DFT results

[r²SCAN] Hf4ZnGaC2 [P-6m2]: energy above hull = 70 meV/atom, cohesive energy = 6.35 eV/atom, states at Fermi level = 0.37 per eV per atom, unenhanced Sommerfeld coefficient = 6.96 mJ/(mol K²), density = 11.14 g/cm³, formation energy with spin-orbit coupling = -0.727 eV/atom
[r²SCAN] CaNiRuAs2 (calcium nickel ruthenium arsenide) [I-4m2, no. 119]: energy above hull = 70 meV/atom, cohesive energy = 4.41 eV/atom, states at Fermi level = 0.58 per eV per atom, unenhanced Sommerfeld coefficient = 6.80 mJ/(mol K²), density = 6.49 g/cm³
[r2SCAN, harmonic, at constant volume] ZrTa2N (zirconium tantalum nitride) [P4/nmm, no. 129]: harmonic heat capacity at 298 K by r2SCAN = 87.2 J/(mol K)
[r2SCAN+rVV10] SrAs (strontium arsenide) [P-62m, no. 189]: vibrational entropy (50 K) = 9.8 J/(mol K), vibrational entropy (100 K) = 30.2 J/(mol K), vibrational entropy (200 K) = 59.8 J/(mol K), vibrational entropy (298 K) = 78.8 J/(mol K), vibrational entropy (600 K) = 113.0 J/(mol K), vibrational entropy (1000 K) = 138.4 J/(mol K)
[r2SCAN+rVV10] Sn5O6 (tin oxide) [P21/c, no. 14]: isochoric heat capacity (50 K) = 58 J/(mol K), isochoric heat capacity (100 K) = 118 J/(mol K), isochoric heat capacity (200 K) = 187 J/(mol K), isochoric heat capacity (298 K) = 223 J/(mol K), isochoric heat capacity (600 K) = 258 J/(mol K), isochoric heat capacity (1000 K) = 268 J/(mol K)
[r²SCAN] Y2NbMnSi2 [P-4m2]: energy above hull = 58 meV/atom, cohesive energy = 5.18 eV/atom, states at Fermi level = 0.46 per eV per atom, unenhanced Sommerfeld coefficient = 6.48 mJ/(mol K²), density = 5.27 g/cm³
[r²SCAN] RbLi4Cu3F12 (rubidium lithium copper fluoride) [Im-3, no. 204]: energy above hull = 43 meV/atom, cohesive energy = 3.92 eV/atom, states at Fermi level = 0.76 per eV per atom, unenhanced Sommerfeld coefficient = 36.0 mJ/(mol K²), density = 4.13 g/cm³
[r²SCAN] CaRh2As2 (calcium rhodium arsenide) [I4/mmm, no. 139]: energy above hull = 38 meV/atom, cohesive energy = 4.58 eV/atom, states at Fermi level = 0.53 per eV per atom, unenhanced Sommerfeld coefficient = 6.25 mJ/(mol K²), density = 7.29 g/cm³
[r²SCAN] Sc6Pd7Al16 intermetallic [Fm-3m, no. 225]: heat capacity at constant pressure at 300 K = 679 J/(mol K), specific heat at 300 K = 0.470 J/(g K), electrons part of heat capacity = 12 J/(mol K)
[PBEsol+DMFT] TiNiGe (titanium nickel germanide), (110) film, ≈8-Å-thick layer with the outermost Ge substituted by Sn, indices in the ordered crystal's lattice basis: electronic heat capacity coefficient γ = 5.331 mJ/(mol K²)
[PBEsol+DMFT] Ti10CdIn intermetallic [C2/m, no. 12]: electronic heat capacity coefficient γ = 53.46 mJ/(mol K²)
[r²SCAN] BaCd2 [Imma]: energy above hull = 0.0 meV/atom, cohesive energy = 1.77 eV/atom, states at Fermi level = 0.58 per eV per atom, unenhanced Sommerfeld coefficient = 4.11 mJ/(mol K²), density = 6.29 g/cm³
[r²SCAN] SrAl4Sb2O12 [I4/m]: vibrational entropy (50 K) = 15 J/(mol K), vibrational entropy (100 K) = 55 J/(mol K), vibrational entropy (200 K) = 163 J/(mol K), vibrational entropy (298 K) = 276 J/(mol K), vibrational entropy (600 K) = 542 J/(mol K), vibrational entropy (1000 K) = 768 J/(mol K)
[r²SCAN] bct Sn [I4/mmm, no. 139]: energy above hull = 230 meV/atom, cohesive energy = 3.03 eV/atom, states at Fermi level = 0.51 per eV per atom, unenhanced Sommerfeld coefficient = 1.21 mJ/(mol K²), density = 7.24 g/cm³, formation energy with spin-orbit coupling = 0.235 eV/atom; vs experimental value: formation enthalpy -0.5 kcal/mol (II); Sn (I41/amd): cohesive energy 302.1 kJ/mol (enthalpy of atomization at 298 K); Sn (β (white), I41/amd): Sommerfeld coefficient 1.78 mJ/(mol K²); Sn (β (white, body-centred tetragonal), I41/amd): density 7.29 g/cm³
[r²SCAN] L12 ScIr3 [Pm-3m]: vibrational entropy (50 K) = 15.2 J/(mol K), vibrational entropy (100 K) = 51.2 J/(mol K), vibrational entropy (200 K) = 106.8 J/(mol K), vibrational entropy (298 K) = 143.6 J/(mol K), vibrational entropy (600 K) = 211.6 J/(mol K), vibrational entropy (1000 K) = 262.4 J/(mol K)
[PET-OMAD-S (machine-learned potential)] V3Mo5 [Im-3m]: lowest optical phonon at the zone centre (negative if imaginary) = 179.7 cm⁻¹, mean linear thermal expansion coefficient at 300 K = 5.891 10⁻⁶/K, mean Grüneisen parameter at 300 K = 1.531, heat capacity at constant pressure at 300 K = 184.32 J/(mol K), entropy at 298.15 K = 215.68 J/(mol K)
[r²SCAN] VFeCu intermetallic [Cmcm, no. 63]: energy above hull = 128 meV/atom, cohesive energy = 4.36 eV/atom, states at Fermi level = 0.58 per eV per atom, unenhanced Sommerfeld coefficient = 4.11 mJ/(mol K²), density = 7.64 g/cm³
[r2SCAN, harmonic] In2Zr3Te6 (indium zirconium telluride) [C2/m, no. 12], element: In: ratio of the lowest phonon gap's upper edge to its lower (1 if there is no gap) by r2SCAN = 1.08, zero-point energy by r2SCAN = 18.5 meV per atom, vibrational entropy at 298 K by r2SCAN = 519 J/(mol K), mean frequency of In's vibrations by r2SCAN = 53 cm⁻¹, mean force constant of In by r2SCAN = 22 N/m
[PBEsol+DMFT] Co6PtGe4 (cobalt platinum germanide) [P3m1, no. 156]: electronic heat capacity coefficient γ = 61.19 mJ/(mol K²)
[r²SCAN] CaLaCuSi3 [Fmmm]: energy above hull = 1 meV/atom, cohesive energy = 4.67 eV/atom, states at Fermi level = 0.40 per eV per atom, unenhanced Sommerfeld coefficient = 5.58 mJ/(mol K²), density = 4.34 g/cm³
[r2SCAN+rVV10] amorphous silicon-hydrogen (74 at.% Si and 26 at.% H, mass density 2.272 g cm⁻³) (remark: a learned potential made the glass): vibrational entropy at 300 K = 2.01 k_B per atom, zero-point energy = 99.3 meV/atom
[r2SCAN+U] DyNiO3 (dysprosium nickel oxide) [Pnma, no. 62]: energy above hull = 0.0 meV/atom, states at Fermi level = 0.12 per eV per atom, unenhanced Sommerfeld coefficient = 1.45 mJ/(mol K²), density = 8.46 g/cm³, net moment without 4f moments = 1 μB per formula unit
[r2SCAN+rVV10] Sn8Sb3 (tin antimonide) [R-3m, no. 166]: energy above hull = 49 meV/atom, cohesive energy = 3.24 eV/atom, states at Fermi level = 0.47 per eV per atom, unenhanced Sommerfeld coefficient = 12.2 mJ/(mol K²), density = 6.99 g/cm³, formation energy with spin-orbit coupling = 0.043 eV/atom
[r²SCAN] Ca2TiPt4Ge3 (calcium titanium platinum germanide) [P-4m2, no. 115]: energy above hull = 53 meV/atom, cohesive energy = 5.22 eV/atom, states at Fermi level = 0.52 per eV per atom, unenhanced Sommerfeld coefficient = 12.3 mJ/(mol K²), density = 10.1 g/cm³, formation energy with spin-orbit coupling = -0.889 eV/atom
[r²SCAN] MnNb4S8 (manganese niobium sulfide) [P63/mmc, no. 194]: energy above hull = 0.0 meV/atom, cohesive energy = 5.35 eV/atom, states at Fermi level = 0.39 per eV per atom, unenhanced Sommerfeld coefficient = 12.0 mJ/(mol K²), density = 4.65 g/cm³; vs experimental value: Mn0.25NbS2 (alloy, hexagonal, P63/mmc): density 4.65 g/cm³
[r²SCAN] Mg3Cu intermetallic [Pnma, no. 62]: energy above hull = 34 meV/atom, cohesive energy = 2.29 eV/atom, states at Fermi level = 0.34 per eV per atom, unenhanced Sommerfeld coefficient = 3.16 mJ/(mol K²), density = 2.92 g/cm³
[r2SCAN+U] BaV2(P2O7)2 [P-1]: vibrational entropy (50 K) = 25 J/(mol K), vibrational entropy (100 K) = 86 J/(mol K), vibrational entropy (200 K) = 218 J/(mol K), vibrational entropy (298 K) = 338 J/(mol K), vibrational entropy (600 K) = 615 J/(mol K), vibrational entropy (1000 K) = 857 J/(mol K)
[r²SCAN] TaPd9In2 [P4/mmm]: energy above hull = 0.0 meV/atom, cohesive energy = 4.67 eV/atom, states at Fermi level = 0.25 per eV per atom, unenhanced Sommerfeld coefficient = 7.2 mJ/(mol K²), density = 12.05 g/cm³, formation energy with spin-orbit coupling = -0.529 eV/atom
[PBEsol+DMFT] ZrNbSe2Te2 [P-3m1, no. 164], with the lattice vectors of ZrTiSe2Te2: electronic heat capacity coefficient γ = 12.426 mJ/(mol K²)
[r²SCAN] Ba2Ca3Zn2 [Cmmm]: energy above hull = 35 meV/atom, cohesive energy = 2.01 eV/atom, states at Fermi level = 0.99 per eV per atom, unenhanced Sommerfeld coefficient = 16.31 mJ/(mol K²), density = 3.35 g/cm³
[PBEsol+DMFT] ZrTi2N3 [P4/mmm]: electronic heat capacity coefficient γ = 6.450 mJ/(mol K²)
[r²SCAN] MgNi11 intermetallic [C2/m, no. 12]: energy above hull = 43 meV/atom, cohesive energy = 4.41 eV/atom, states at Fermi level = 0.96 per eV per atom, unenhanced Sommerfeld coefficient = 27.0 mJ/(mol K²), density = 8.53 g/cm³